Crystal & Symmetry & Method & N(E$_F$) including spin-orbit coupling [per eV per atom] \\
\hline
lithium neptunium nitride (LiNpN$_2$) & I4$_1$/amd, #141 & DFT-r2SCAN & 0.37 \\